With optB86b-vdW, we obtain for LaY4Au (P4/mmm) a unit cell volume of 175.1 Å³ and a number of formula units Z of 1.

Calculations on OsOBrCl (Imm2) with r2SCAN+rVV10 yield a unit cell volume (8 atoms) of 155.8 Å³.

With LDA, we obtain for CrVZrN3 (P3m1) a unit cell volume (Z = 1) of 55.59 Å³ and a volume per atom of 9.266 Å³.

Calculations on Cs2NiTeO6 (P-3m1) with HSE yield a unit cell volume (Z = 1) of 186.1 Å³.

With PET-OMat-S (machine-learned potential), we obtain for Mg3Sc3Rh2 (P-62m) a volume of the conventional unit cell (Z = 1) of 159.5 Å³.

With SevenNet-0 (machine-learned potential), we obtain for TiV3Mo4Pd4 (I4mm) a volume of the unit cell of 359.0 Å³ and a number of formula units Z of 2.

Calculations on SrPdTe (P-6m2) with PET-MAD-S 1.6 (machine-learned potential) yield a volume of the conventional unit cell of 239.9 Å³ and a number of atoms in the cell of 9.

With r²SCAN, we obtain for NbPtSi (Pnma) a cell volume of 182.3 Å³, a number of atoms in the cell of 12 and a volume per atom of 15.19 Å³.

Calculations on La4In4SeS (C2/m) with GGA-PBEsol yield a cell volume of 548.5 Å³ and a number of formula units Z of 2.

Calculations on BiIr3S6 (P-31c) with r²SCAN yield a volume of the unit cell of 428.6 Å³ and a number of formula units Z of 2.

With LDA, we obtain for LaLuO3 (P3m1) a unit cell volume (5 atoms) of 68.61 Å³.

With r²SCAN, we obtain for Sr9Ca17BeO27 (R3m) a unit cell volume (hexagonal axes) of 2396 Å³ and a number of formula units Z of 3.